{"formula": "SrCaSc2Sb2O2", "sg": "Pmm2", "xc": "N12", "formation energy from the elements [eV/atom]": -1.90}
{"formula": "Ni2AlSi", "sg": "P4/mmm", "xc": "r2SCAN", "formation energy from the elements [eV/atom]": -0.54}
{"formula": "CuCa2N", "sg": "Cmcm", "xc": "r2SCAN", "formation energy from the elements [eV/atom]": -0.56}
{"formula": "Y2CuGa", "sg": "Fm-3m", "xc": "PBEsol", "formation energy from the elements [eV/atom]": -0.43}
{"formula": "FeRbF3", "sg": "Cmmm", "xc": "r2SCAN+U", "formation energy from the elements [eV/atom]": -2.78}
{"formula": "Au2Mo4Ca", "sg": "Imma", "xc": "r2SCAN", "formation energy from the elements [eV/atom]": -0.23}
{"formula": "ZnCo2V", "sg": "Fm-3m", "xc": "PBEsol", "formation energy from the elements [eV/atom]": -0.18}
{"formula": "NbScY2O7", "sg": "Cmcm", "xc": "MACE-MPA-0 (machine-learned potential)", "formation energy from the elements [eV/atom]": -3.31}
{"formula": "PuSrO2Br", "sg": "P21/m", "xc": "r2SCAN+U", "formation energy from the elements [eV/atom]": -3.07}
{"formula": "CdPbSrO2Br2", "sg": "Cm", "xc": "r2SCAN", "formation energy from the elements [eV/atom]": -1.79}
{"formula": "K2InBiI6", "sg": "R3", "xc": "PET-OMAD-S (machine-learned potential)", "formation energy from the elements [eV/atom]": -0.99}
{"formula": "Cu6RhPt", "sg": "P4/mmm", "xc": "AM05", "formation energy from the elements [eV/atom]": -0.03}